First-principles data

At the HSE level, the α-GaPO$_{4}$(10$\bar{1}$1) surface (space group P3$_{1}$21) (half a layer of Ga termination above GaO, from the bulk band edges) shows a surface ionisation energy of 10.0 eV.

At the r²SCAN+rVV10 level, a film of D88 Ti$_{5}$Si$_{3}$(10$\bar{1}$0) on tetragonal CoPt(100) shows a work of separation W$_{sep}$ of 5.51 J m⁻², a shortest film–substrate distance of 2.33 angstrom and a contact potential difference V$_{CPD}$ of -0.71 eV.

According to r²SCAN, the tetragonal Li$_{4}$UO$_{5}$(1 1 0) surface (space group I4/m) (4.7 Å film) has a surface ionisation energy of 5.4 eV.

According to r²SCAN+rVV10, C6H8FeN8O2S2 (space group C2/c) has a G-modulus of 9.3 GPa, an E-modulus of 24.5 GPa, a Poisson's ratio (μ) of 0.32, a crystallographic density D$_{x}$ of 1.90 g/cm^3, a bulk modulus −V(∂P/∂V) of 21.7 GPa and a universal elastic anisotropy index of 2.0.

At the r²SCAN level, monoclinic Mg$_{3}$ZnGa (space group C2/m) shows an interband contribution to ε$_{2}$ at 3 eV of 8.3 and an interband contribution to ε$_{2}$ at 5 eV of 1.8.

At the r²SCAN level, LuThPd2 (space group Amm2) shows a hyperbolic bandwidth of 0.00 eV and a ⟨ε$_{2}$^inter⟩ (800–2500 nm) of 38.

At the r²SCAN level, trigonal BaMnPtO$_{6}$ (space group P312) (at 300 K) shows a percentage ratio of third-order to harmonic forces under classical thermal sampling of 15, a percentage contribution of four-phonon processes to the scattering of heat-carrying phonons of 8 and a 100 × κ$_{C}$/(κ$_{P}$ + κ$_{C}$) of 3.

According to AM05, YMn2Cd (space group R3m) (remark: doubtful: a missing or small moment may come from starting with too little spin, or none) has a net magnetization of 0.0 μB/atom.